Calculated properties

lithium magnesium borate in P$\bar{1}$, no. 2 was studied in MACE-MPA-0+D3(BJ) (machine-learned potential), where its formation energy equals -2.71 eV atom⁻¹.
Within r2SCAN+rVV10, amorphous Si12Se88 (remark: a learned potential made the glass) is found to have a Born effective charge averaged over Se atoms of -0.31 e and a Born effective charge averaged over Si atoms of 2.27 e.
rock-salt potassium bromide in Fm$\bar{3}$m, no. 225 was studied in r2SCAN meta-GGA, where its theoretical max. energy gap near E$_{F}$ equals 5.069 eV and its theoretical HOMO-LUMO gap equals 5.069 eV. In the lab, it shows a band gap of 7.4 eV (rock salt, mostly low-temperature values).
Al$_{3}$NP$_{2}$ in P6$_{3}$mc, no. 186 was studied in BLYP, where its formation energy equals -0.86 eV atom⁻¹.
Within r2SCAN meta-GGA, BaPd$_{2}$Sb$_{2}$ in P4/nmm, no. 129 is found to have a frequency of the highest optical mode at q = 0 neglecting LO–TO splitting of 154 cm^-1 and a wavenumber of the softest optical phonon of -23 cm^-1.
Within HSEsol, C$_{3}$H$_{12}$GaN in R3m, no. 160 (pressurized to 2 GPa) is found to have a theoretical direct band gap of 6.799 eV.
TlInHfBr$_{6}$ in P$\bar{3}$1c, no. 163 was studied in r2SCAN+rVV10, where its 5d orbital population per Hf atom (occupied states) equals 2.5, its 4p orbital population per Br atom (occupied states) equals 5.3 and its DOS-weighted average of E − E$_{VBM}$ over occupied Br 4p states equals -2.42 eV.
Ru2Ge in Pnma was studied in r2SCAN meta-GGA, where its bare Drude plasma energy equals 3.43 eV, its smallest principal Drude plasma energy ħω_p equals 2.68 eV, its lowest plasmon excitation energy equals 23.37 eV, its plasmonic figure of merit −ε′/ε″ at 633 nm equals 0.01, its solar energy absorption of an opaque layer equals 37 % and its daylight transmittance of a 10 nm film equals 14 %.
Within r2SCAN meta-GGA, tetragonal sodium tantalate is found to have an electron effective mass m* of 0.46 m0.
Zr$_{4}$ZnC$_{2}$Bi in P$\bar{6}$m2, no. 187 (biaxially strained by -2% in the (10$\bar{1}$0) plane) was studied in DFT (PBEsol), where its cell volume per atom equals 16.9 Å³ per atom.
Within r2SCAN meta-GGA, La$_{6}$Ni$_{2}$Cu in Immm, no. 71 is found to have a mean Bader basin volume V$_{Bader}$ of La of 29.1 Å^3, a mean Bader basin volume V$_{Bader}$ of Ni of 22.6 Å^3 and a mean Bader basin volume V$_{Bader}$ of Cu of 32.0 Å^3.
Within r2SCAN meta-GGA, La$_{2}$Rh$_{4}$PtAs$_{3}$ in P$\bar{4}$m2, no. 115 is found to have a 5d orbital population per La atom (occupied states) of 2.1, a band center ε_5d − E$_{F}$ of occupied La states of -2.94 eV, a 4f orbital population per La atom (occupied states) of 0.2, a band center ε_4f − E$_{F}$ of occupied La states of -1.84 eV, a 4d orbital population per Rh atom (occupied states) of 8.3 and a band center ε_4d − E$_{F}$ of occupied Rh states of -2.73 eV.